formula  space group  theory  result
Sc8MnAl2  Immm  r2SCAN meta-GGA  free-carrier plasma frequency 2.10 eV; square root of the mean-square Fermi velocity 2.26 ×10⁵ m/s; electrical resistivity times electron MFP 27.1 ×10⁻¹⁶ Ω m²; lowest plasma frequency ω_p 1.52 eV; Drude plasma energy (maximum over directions) 2.41 eV; resistivity–mean free path product along the best axis 19.1 ×10⁻¹⁶ Ω m²
LaMgCu  Pmma  r2SCAN meta-GGA  free-carrier plasma frequency 2.97 eV; square root of the mean-square Fermi velocity 3.00 ×10⁵ m/s; electrical resistivity times electron MFP 17.9 ×10⁻¹⁶ Ω m²; lowest plasma frequency ω_p 2.69 eV; Drude plasma energy (maximum over directions) 3.46 eV; resistivity–mean free path product along the best axis 13.4 ×10⁻¹⁶ Ω m²
Fe2Ni  Pnma  r2SCAN meta-GGA  free-carrier plasma frequency 6.00 eV; square root of the mean-square Fermi velocity 5.02 ×10⁵ m/s; electrical resistivity times electron MFP 10.0 ×10⁻¹⁶ Ω m²; lowest plasma frequency ω_p 5.95 eV; Drude plasma energy (maximum over directions) 6.09 eV; resistivity–mean free path product along the best axis 8.95 ×10⁻¹⁶ Ω m²
Ca8Ag2Au  C2/m  r2SCAN meta-GGA  free-carrier plasma frequency 2.83 eV; square root of the mean-square Fermi velocity 3.90 ×10⁵ m/s; electrical resistivity times electron MFP 25.7 ×10⁻¹⁶ Ω m²; lowest plasma frequency ω_p 2.60 eV; Drude plasma energy (maximum over directions) 3.16 eV; resistivity–mean free path product along the best axis 21.5 ×10⁻¹⁶ Ω m²
Pd4Ag3Zn2  C2/m  r2SCAN meta-GGA  free-carrier plasma frequency 6.23 eV; square root of the mean-square Fermi velocity 8.81 ×10⁵ m/s; electrical resistivity times electron MFP 12.1 ×10⁻¹⁶ Ω m²; lowest plasma frequency ω_p 5.39 eV; Drude plasma energy (maximum over directions) 7.13 eV; resistivity–mean free path product along the best axis 9.83 ×10⁻¹⁶ Ω m²
Ni2SiP  P21/c  r2SCAN meta-GGA  free-carrier plasma frequency 4.73 eV; square root of the mean-square Fermi velocity 5.03 ×10⁵ m/s; electrical resistivity times electron MFP 11.6 ×10⁻¹⁶ Ω m²; lowest plasma frequency ω_p 4.48 eV; Drude plasma energy (maximum over directions) 4.96 eV; resistivity–mean free path product along the best axis 10.7 ×10⁻¹⁶ Ω m²
La4Pd  I4/m  r2SCAN meta-GGA  free-carrier plasma frequency 2.94 eV; square root of the mean-square Fermi velocity 3.33 ×10⁵ m/s; electrical resistivity times electron MFP 20.0 ×10⁻¹⁶ Ω m²; lowest plasma frequency ω_p 2.92 eV; Drude plasma energy (maximum over directions) 2.94 eV; resistivity–mean free path product along the best axis 19.5 ×10⁻¹⁶ Ω m²
Y2Pd2Pb  P4/mbm  r2SCAN meta-GGA  free-carrier plasma frequency 4.27 eV; square root of the mean-square Fermi velocity 5.70 ×10⁵ m/s; electrical resistivity times electron MFP 16.7 ×10⁻¹⁶ Ω m²; lowest plasma frequency ω_p 3.63 eV; Drude plasma energy (maximum over directions) 5.31 eV; resistivity–mean free path product along the best axis 12.1 ×10⁻¹⁶ Ω m²
TiIrGa2  Cmcm  r2SCAN meta-GGA  free-carrier plasma frequency 3.94 eV; square root of the mean-square Fermi velocity 4.74 ×10⁵ m/s; electrical resistivity times electron MFP 16.2 ×10⁻¹⁶ Ω m²; lowest plasma frequency ω_p 2.88 eV; Drude plasma energy (maximum over directions) 4.81 eV; resistivity–mean free path product along the best axis 10.8 ×10⁻¹⁶ Ω m²
Au8AlSn2  C2/m  r2SCAN meta-GGA  free-carrier plasma frequency 6.05 eV; square root of the mean-square Fermi velocity 8.93 ×10⁵ m/s; electrical resistivity times electron MFP 12.6 ×10⁻¹⁶ Ω m²; lowest plasma frequency ω_p 5.29 eV; Drude plasma energy (maximum over directions) 6.65 eV; resistivity–mean free path product along the best axis 10.8 ×10⁻¹⁶ Ω m²
Y3Mg2Zr2  Cmmm  r2SCAN meta-GGA  free-carrier plasma frequency 2.36 eV; square root of the mean-square Fermi velocity 2.94 ×10⁵ m/s; electrical resistivity times electron MFP 27.8 ×10⁻¹⁶ Ω m²; lowest plasma frequency ω_p 2.15 eV; Drude plasma energy (maximum over directions) 2.65 eV; resistivity–mean free path product along the best axis 25.7 ×10⁻¹⁶ Ω m²
ScCu4Zn2  I4/mmm  r2SCAN meta-GGA  free-carrier plasma frequency 5.58 eV; square root of the mean-square Fermi velocity 5.61 ×10⁵ m/s; electrical resistivity times electron MFP 9.70 ×10⁻¹⁶ Ω m²; lowest plasma frequency ω_p 5.29 eV; Drude plasma energy (maximum over directions) 5.72 eV; resistivity–mean free path product along the best axis 9.24 ×10⁻¹⁶ Ω m²
La2RuZn6  C2/m  r2SCAN meta-GGA  free-carrier plasma frequency 2.94 eV; square root of the mean-square Fermi velocity 4.21 ×10⁵ m/s; electrical resistivity times electron MFP 26.4 ×10⁻¹⁶ Ω m²; lowest plasma frequency ω_p 2.70 eV; Drude plasma energy (maximum over directions) 3.29 eV; resistivity–mean free path product along the best axis 22.7 ×10⁻¹⁶ Ω m²
PtAg6Au5  Immm  r2SCAN meta-GGA  free-carrier plasma frequency 6.94 eV; square root of the mean-square Fermi velocity 11.6 ×10⁵ m/s; electrical resistivity times electron MFP 12.4 ×10⁻¹⁶ Ω m²; lowest plasma frequency ω_p 6.69 eV; Drude plasma energy (maximum over directions) 7.38 eV; resistivity–mean free path product along the best axis 11.3 ×10⁻¹⁶ Ω m²
MgCo6As3P  P-6m2  r2SCAN meta-GGA  free-carrier plasma frequency 1.54 eV; square root of the mean-square Fermi velocity 1.98 ×10⁵ m/s; electrical resistivity times electron MFP 44.5 ×10⁻¹⁶ Ω m²; lowest plasma frequency ω_p 0.91 eV; Drude plasma energy (maximum over directions) 2.33 eV; resistivity–mean free path product along the best axis 20.9 ×10⁻¹⁶ Ω m²
Ti4Ni2As3  Amm2  r2SCAN meta-GGA  free-carrier plasma frequency 1.85 eV; square root of the mean-square Fermi velocity 1.77 ×10⁵ m/s; electrical resistivity times electron MFP 27.2 ×10⁻¹⁶ Ω m²; lowest plasma frequency ω_p 1.43 eV; Drude plasma energy (maximum over directions) 2.08 eV; resistivity–mean free path product along the best axis 22.3 ×10⁻¹⁶ Ω m²
AgPdPt2O6  Cmmm  r2SCAN meta-GGA  free-carrier plasma frequency 1.89 eV; square root of the mean-square Fermi velocity 2.55 ×10⁵ m/s; electrical resistivity times electron MFP 36.9 ×10⁻¹⁶ Ω m²; lowest plasma frequency ω_p 1.72 eV; Drude plasma energy (maximum over directions) 2.20 eV; resistivity–mean free path product along the best axis 28.1 ×10⁻¹⁶ Ω m²
NdGeSi  Imma  r2SCAN meta-GGA  free-carrier plasma frequency 5.09 eV; square root of the mean-square Fermi velocity 7.93 ×10⁵ m/s; electrical resistivity times electron MFP 15.8 ×10⁻¹⁶ Ω m²; lowest plasma frequency ω_p 4.01 eV; Drude plasma energy (maximum over directions) 6.18 eV; resistivity–mean free path product along the best axis 11.8 ×10⁻¹⁶ Ω m²
CuIrTeO6  C2/c  r2SCAN+U  free-carrier plasma frequency 1.33 eV; square root of the mean-square Fermi velocity 1.53 ×10⁵ m/s; electrical resistivity times electron MFP 47.0 ×10⁻¹⁶ Ω m²; lowest plasma frequency ω_p 0.78 eV; Drude plasma energy (maximum over directions) 1.56 eV; resistivity–mean free path product along the best axis 33.4 ×10⁻¹⁶ Ω m²
Y6Sb2TeSe3  C2/m  r2SCAN+rVV10  free-carrier plasma frequency 3.27 eV; square root of the mean-square Fermi velocity 5.56 ×10⁵ m/s; electrical resistivity times electron MFP 27.2 ×10⁻¹⁶ Ω m²; lowest plasma frequency ω_p 2.81 eV; Drude plasma energy (maximum over directions) 3.70 eV; resistivity–mean free path product along the best axis 22.3 ×10⁻¹⁶ Ω m²
RhIrZn2  Fm-3m  r2SCAN meta-GGA  free-carrier plasma frequency 7.57 eV; square root of the mean-square Fermi velocity 7.21 ×10⁵ m/s; electrical resistivity times electron MFP 7.00 ×10⁻¹⁶ Ω m²
Sc6Pt5Al  P2/m  r2SCAN meta-GGA  free-carrier plasma frequency 4.59 eV; square root of the mean-square Fermi velocity 5.00 ×10⁵ m/s; electrical resistivity times electron MFP 12.5 ×10⁻¹⁶ Ω m²; lowest plasma frequency ω_p 4.32 eV; Drude plasma energy (maximum over directions) 4.72 eV; resistivity–mean free path product along the best axis 11.7 ×10⁻¹⁶ Ω m²
BaCuZn4  C2/m  r2SCAN meta-GGA  free-carrier plasma frequency 3.58 eV; square root of the mean-square Fermi velocity 4.89 ×10⁵ m/s; electrical resistivity times electron MFP 20.1 ×10⁻¹⁶ Ω m²; lowest plasma frequency ω_p 3.31 eV; Drude plasma energy (maximum over directions) 4.02 eV; resistivity–mean free path product along the best axis 16.3 ×10⁻¹⁶ Ω m²
Sr3MgCu3  Cmcm  r2SCAN meta-GGA  free-carrier plasma frequency 2.81 eV; square root of the mean-square Fermi velocity 4.25 ×10⁵ m/s; electrical resistivity times electron MFP 28.4 ×10⁻¹⁶ Ω m²; lowest plasma frequency ω_p 2.38 eV; Drude plasma energy (maximum over directions) 3.09 eV; resistivity–mean free path product along the best axis 24.5 ×10⁻¹⁶ Ω m²
TiFe4P2  P4_2/mnm  r2SCAN meta-GGA  free-carrier plasma frequency 3.20 eV; square root of the mean-square Fermi velocity 2.77 ×10⁵ m/s; electrical resistivity times electron MFP 15.5 ×10⁻¹⁶ Ω m²; lowest plasma frequency ω_p 3.06 eV; Drude plasma energy (maximum over directions) 3.46 eV; resistivity–mean free path product along the best axis 13.8 ×10⁻¹⁶ Ω m²
Tl2Rh2USe6  C2/m  r2SCAN+rVV10  free-carrier plasma frequency 1.20 eV; square root of the mean-square Fermi velocity 2.29 ×10⁵ m/s; electrical resistivity times electron MFP 86.8 ×10⁻¹⁶ Ω m²; lowest plasma frequency ω_p 0.86 eV; Drude plasma energy (maximum over directions) 1.66 eV; resistivity–mean free path product along the best axis 50.9 ×10⁻¹⁶ Ω m²
CaLa3O4Se3  Amm2  r2SCAN meta-GGA  free-carrier plasma frequency 3.06 eV; square root of the mean-square Fermi velocity 7.02 ×10⁵ m/s; electrical resistivity times electron MFP 41.1 ×10⁻¹⁶ Ω m²; lowest plasma frequency ω_p 0.19 eV; Drude plasma energy (maximum over directions) 5.15 eV; resistivity–mean free path product along the best axis 15.8 ×10⁻¹⁶ Ω m²
Y3PTe2  C2/m  r2SCAN+rVV10  free-carrier plasma frequency 3.43 eV; square root of the mean-square Fermi velocity 5.41 ×10⁵ m/s; electrical resistivity times electron MFP 23.4 ×10⁻¹⁶ Ω m²; lowest plasma frequency ω_p 2.56 eV; Drude plasma energy (maximum over directions) 3.84 eV; resistivity–mean free path product along the best axis 18.8 ×10⁻¹⁶ Ω m²
YCu2AgP2  P-3m1  r2SCAN meta-GGA  free-carrier plasma frequency 2.44 eV; square root of the mean-square Fermi velocity 6.76 ×10⁵ m/s; electrical resistivity times electron MFP 57.2 ×10⁻¹⁶ Ω m²; lowest plasma frequency ω_p 2.23 eV; Drude plasma energy (maximum over directions) 2.53 eV; resistivity–mean free path product along the best axis 51.1 ×10⁻¹⁶ Ω m²
TiSb2  C2/m  r2SCAN meta-GGA  free-carrier plasma frequency 3.38 eV; square root of the mean-square Fermi velocity 3.72 ×10⁵ m/s; electrical resistivity times electron MFP 16.7 ×10⁻¹⁶ Ω m²; lowest plasma frequency ω_p 2.65 eV; Drude plasma energy (maximum over directions) 4.05 eV; resistivity–mean free path product along the best axis 11.9 ×10⁻¹⁶ Ω m²
Ca2Rh2Zn3Ga  Cm  r2SCAN meta-GGA  free-carrier plasma frequency 3.65 eV; square root of the mean-square Fermi velocity 5.33 ×10⁵ m/s; electrical resistivity times electron MFP 21.0 ×10⁻¹⁶ Ω m²; lowest plasma frequency ω_p 2.72 eV; Drude plasma energy (maximum over directions) 4.22 eV; resistivity–mean free path product along the best axis 16.7 ×10⁻¹⁶ Ω m²
Co6RhPt  P-6m2  r2SCAN meta-GGA  free-carrier plasma frequency 5.56 eV; square root of the mean-square Fermi velocity 4.08 ×10⁵ m/s; electrical resistivity times electron MFP 8.72 ×10⁻¹⁶ Ω m²; lowest plasma frequency ω_p 5.40 eV; Drude plasma energy (maximum over directions) 5.86 eV; resistivity–mean free path product along the best axis 6.33 ×10⁻¹⁶ Ω m²